Computed values

cubic SrMoS₃ [No. 221], under an applied pressure of 4.5 GPa; HSE06 hybrid DFT; theoretical bandgap 0.00 eV
LiBa2ReN4 [P21/m], at 300 K; r2SCAN meta-GGA; 50% thermal conductivity accumulation frequency 45 cm^-1; 90% thermal conductivity accumulation frequency 221 cm^-1
orthorhombic lithium hydrazinium fluoroberyllate (LiBeN₂H₅F₄) [No. 33]; r2SCAN meta-GGA; abs(C_Q) for Be 0.168 MHz; highest NQR transition frequency for Be 0.095 MHz
tetragonal CoIr₅ [No. 123]; PBEsol+SOC; total magnetic moment per atom 0.24 Bohr magnetons per atom
orthorhombic nickel monophosphide (NiP) [No. 61]; r2SCAN meta-GGA; vibrational Helmholtz energy A_vib at 50 K 47 meV per atom; vibrational Helmholtz energy A_vib at 100 K 46 meV per atom; vibrational Helmholtz energy A_vib at 200 K 35 meV per atom; vibrational Helmholtz energy A_vib at 298 K 15 meV per atom; vibrational Helmholtz energy A_vib at 600 K -87 meV per atom; vibrational Helmholtz energy A_vib at 1000 K -280 meV per atom
orthorhombic MgMn₂Se₃ [No. 71]; r2SCAN meta-GGA; energy above the ground-state hull 36 meV per atom; cohesive energy per atom 3.71 eV/atom; density 5.09 g/cm^3
La2Cu4AgSn3 [P-4m2]; r2SCAN meta-GGA; orbital-resolved DOS at E_F for La 5d (eV⁻¹ per La atom) 0.68; orbital-resolved DOS at E_F for La 4f (eV⁻¹ per La atom) 0.091; orbital-resolved DOS at E_F for Cu 3d (eV⁻¹ per Cu atom) 0.093; orbital-resolved DOS at E_F for Ag 4d (eV⁻¹ per Ag atom) 0.042; orbital-resolved DOS at E_F for Sn 5s (eV⁻¹ per Sn atom) 0.023; orbital-resolved DOS at E_F for Sn 5p (eV⁻¹ per Sn atom) 0.36
hexagonal Fe₂Ir₃B [No. 194]; r2SCAN meta-GGA; total magnetic moment per atom 0.00 Bohr magnetons per atom
beryllium telluride (110) (F-43m)/copper gallium diselenide (110) (I-42d) heterostructure; r2SCAN+rVV10; valence band offset ΔE_v (positive if lower in CuGaSe₂) -0.06 eV
orthorhombic indium niobate (InNbO₄) [No. 30], mobile holes (h⁺); r2SCAN with spin–orbit coupling; maximum power factor per unit relaxation time (PF/τ) at room temperature 16 ×10¹⁰ W/(m K² s); maximum power factor per unit relaxation time (PF/τ) at 600 K 28 ×10¹⁰ W/(m K² s); maximum power factor per unit relaxation time (PF/τ) at 900 K 34 ×10¹⁰ W/(m K² s)
tetragonal Ca₂MgPt₄Si₃ [No. 115]; r2SCAN meta-GGA; abs(C_Q) for Mg 3.03 MHz; highest NQR transition frequency for Mg 0.909 MHz
Ag3Sn2GeTe6 [C2/m]; r2SCAN+rVV10; Fermi-level DOS including spin-orbit effects 0.26 per eV per atom
K2AuBi [Cmcm]; HSE06 hybrid DFT; theoretical minimum direct band gap 1.58 eV
rhombohedral ordered In₀.₅Al₀.₅Sb [No. 160], Al-on-In antisite, in the growth environment that most promotes this defect; r2SCAN+rVV10 with HSE06 band edges; E_form (E_F at midgap) -0.04 eV
orthorhombic Ca₂MnO₃ [No. 71]; r2SCAN+U; 44 component of the elastic stiffness tensor in Voigt notation 77.0 GPa; 55 component of the elastic stiffness tensor in Voigt notation 57.2 GPa; 66 component of the elastic stiffness tensor in Voigt notation 79.0 GPa
tetragonal MnRhCuAu [No. 119]; r2SCAN meta-GGA; minimum Mn–Au interatomic distance 2.68 angstrom; minimum Mn–Rh interatomic distance 2.68 angstrom; minimum Rh–Cu interatomic distance 2.68 angstrom